Computed values

Mg5In (P-62m) | PET-OMAD-S (machine-learned potential) | cell volume (Z = 1) 133.4 Å³
Li2Rh (I4/mcm) | r²SCAN | volume of the unit cell (Z = 4) 195.2 Å³ | volume per atom 16.27 Å³
Li2SrSiTe4 (I-42m) | r²SCAN | volume of the conventional unit cell 484.6 Å³ | number of atoms in the cell 16
BiIn3Te2 (I4/mmm) | r2SCAN+rVV10 | volume of the unit cell 357.5 Å³ | number of atoms in the cell 12
GaAlAs2 (Pmm2) | PBEsol | conventional cell volume 273.9 Å³ | number of formula units Z 3 | volume per atom 22.83 Å³
Y3Co7Cu2 (R-3m) | r²SCAN | unit cell volume (hexagonal axes) 533.5 Å³ | number of formula units Z 3
MnAgCuAl (F-43m) | PBEsol | unit cell volume 225.2 Å³ | number of formula units Z 4
Na4Zn4AsP3 (P-43m) | SevenNet-0 (machine-learned potential) | unit cell volume 240.4 Å³ | number of formula units Z 1 | volume per atom 20.03 Å³
Ca2ZnO3 (Immm) | MACE-MPA-0 (machine-learned potential) | unit cell volume 153.1 Å³ | number of atoms in the cell 12
Y2Ga2Sn2N (I4/mmm) | PET-MAD-S 1.6 (machine-learned potential) | volume of the unit cell (Z = 2) 295.5 Å³
Mg3Pt2In (P4/mmm) | SG4 | unit cell volume (6 atoms) 105.0 Å³
Pt2AgAuGa4 (Pm) | r²SCAN | unit-cell volume 133.9 Å³ | number of formula units Z 1
SrZn2N2 (P-3m1) | PBE+rVV10L | conventional cell volume 68.43 Å³ | number of atoms in the cell 5
Cs2InBiBr6 (Fm-3m) | PBEsol | unit cell volume 1584 Å³ | number of formula units Z 4
RuBe2Si (F-43m) | r²SCAN | unit cell volume (16 atoms) 171.0 Å³
CoMn2Cr2O8 (Imm2) | r²SCAN | volume of the conventional unit cell 276.9 Å³ | number of formula units Z 2
Hf2Al (Cmcm) | r²SCAN | volume of the conventional unit cell 239.0 Å³ | number of atoms in the cell 12 | volume per atom 19.92 Å³
B1 TaC | HISS | cell volume (8 atoms) 87.21 Å³ | volume per atom 10.90 Å³
Al3N2As (P3m1) | PET-MAD-S 1.6 (machine-learned potential) | unit cell volume 81.78 Å³ | number of atoms in the cell 6
Cs5F4Cl (C2/m) | PET-MAD-S 1.6 (machine-learned potential) | unit-cell volume (Z = 2) 597.8 Å³
HgZn15Ge16O48 (R3) | r2SCANh | volume of the conventional unit cell (hexagonal axes) 2374 Å³ | number of formula units Z 3
MoOI4 (I4/m) | r2SCAN+rVV10 | unit-cell volume 366.6 Å³ | number of formula units Z 2
K3P2Cl9 (P321) | PBE | volume of the conventional unit cell 469.4 Å³ | number of formula units Z 1
Cu2In (Fd-3m) | r2SCAN+SOC | unit cell volume 351.0 Å³ | number of formula units Z 8